{"compound": "MnZn2Al", "space_group": "P4/mmm", "method": "r²SCAN", "plasma frequency [eV]": 6.64, "rms Fermi velocity ⟨v_F²⟩^(1/2) [×10⁵ m/s]": 8.90, "product of resistivity and mean free path [×10⁻¹⁶ Ω m²]": 11.0, "min. plasma freq. [eV]": 6.31, "maximum plasma energy ħω_p [eV]": 6.80, "ρ0λ along the best axis [×10⁻¹⁶ Ω m²]": 10.4}
{"compound": "Sr3Sb2O8", "space_group": "R-3m", "system": "-1% biaxial strain in the (0001) plane", "method": "evGW@r2SCAN", "computed minimum direct energy gap [eV]": 5.728}
{"compound": "Ba4SrNb3O12", "space_group": "Im-3m", "method": "HSE", "computed band gap [eV]": 0.00}
{"compound": "CaLaRu2Sn2", "space_group": "P4mm", "system": "+1.5% biaxial strain in the (001) plane", "method": "GGA-PBEsol", "lowest optical phonon frequency at Γ (imaginary shown as negative) [1/cm]": 75.90}